First-principles data

## Co3PdSe8 (C2/m)
r2SCAN+rVV10 results
permittivity at 633 nm (ε1): 0.72
permittivity at 633 nm (ε2): 18

## MgKCl3 (R-3)
HSE06 results
calculated smallest direct gap: 6.706 eV

## ordered CaPtIn0.5Ga1.5 (Cm)
r²SCAN results
nearest neighbours (Pt–Ga): 2.59 Å
nearest neighbours (Pt–In): 2.74 Å
nearest neighbours (Ca–Pt): 2.88 Å

## Zr4PtC2 (Cmcm)
r²SCAN results
interband ε2 (0.5 eV): 45
interband ε2 (0.75 eV): 41
interband ε2 (1 eV): 36
interband ε2 (1.25 eV): 28
interband ε2 (1.5 eV): 21
interband ε2 (2 eV): 13